Simulation summary

monoclinic Cu3AuAg2Zn8 (Pm) by r2SCAN -> unit cell volume 209.4 Å³, number of formula units Z 1
monoclinic Na2Cd2PSb (Cm) by PET-OMat-S (machine-learned potential) -> unit cell volume 307.9 Å³, number of formula units Z 2
zinc-blende ZnS by PET-OMat-S (machine-learned potential) -> unit cell volume 161.6 Å³, number of formula units Z 4
double perovskite Sr2AlTaO6 (Fm-3m) by MACE-MPA-0 (machine-learned potential) -> unit cell volume (Z = 4) 485.8 Å³
RbK2TlI4 (P2/m) by r2SCAN -> unit cell volume 367.3 Å³, number of atoms in the cell 8
tetragonal KCsMg2P2 (P4mm) by r2SCAN -> unit cell volume 165.4 Å³, number of formula units Z 1
SrP (P-62m) by r2SCAN -> unit cell volume 341.9 Å³, number of formula units Z 6
rock-salt NaCl (Fm-3m) by LAK -> unit cell volume (8 atoms) 175.9 Å³
cubic Ba2SnPbO6 (Fm-3m) by rev-vdW-DF2 -> unit cell volume (Z = 4) 609.5 Å³, volume per atom 15.24 Å³
In4Sn3PbTe4 (Pm) by r2SCAN+D3(BJ) -> unit cell volume (12 atoms) 437.2 Å³, volume per atom 36.43 Å³
cubic Cu6VWSe8 (F-43m) by r2SCAN -> unit cell volume (64 atoms) 1418 Å³
dimorphite (As4S3) (Pnma) by r2SCAN+rVV10 -> unit cell volume 741.4 Å³, number of formula units Z 4, volume per atom 26.48 Å³
Eu3Pb7 (Cmmm) by r2SCAN -> unit cell volume (Z = 2) 606.0 Å³
Ba2PdPt3 (R-3m) by r2SCAN -> unit cell volume (hexagonal axes, 18 atoms) 383.6 Å³
tetragonal Zr2TiNbN (P4/mmm) by r2SCAN -> unit cell volume (5 atoms) 84.50 Å³, volume per atom 16.90 Å³
tetragonal Ta8Cu (I4/mmm) by HSE06 -> unit cell volume 315.3 Å³, number of atoms in the cell 18
triclinic Mn4Fe3In2 (P-1) by r2SCAN -> unit cell volume 274.9 Å³, number of atoms in the cell 18
orthorhombic MgGa4 (Immm) by PBE -> unit cell volume (10 atoms) 190.5 Å³, volume per atom 19.05 Å³
rhombohedral Ir4SiTe7 (R3) by r2SCAN -> unit cell volume (hexagonal axes, Z = 3) 787.7 Å³
hexagonal Co3NiCu3Zn (P-6m2) by LDA -> unit cell volume 86.17 Å³, number of atoms in the cell 8, volume per atom 10.77 Å³
tetragonal LaPdAuGe2 (I-4m2) by r2SCAN -> unit cell volume (Z = 2) 201.4 Å³
Ca2Ir3O8 (R-3m) by SevenNet-0 (machine-learned potential) -> unit cell volume (hexagonal axes, Z = 3) 521.1 Å³
W5Mo4 (I4/mmm) by MACE-MPA-0 (machine-learned potential) -> unit cell volume (18 atoms) 285.7 Å³
rhombohedral Na2SrGeBr6 (R3) by PBEsol -> unit cell volume (hexagonal axes, 30 atoms) 929.6 Å³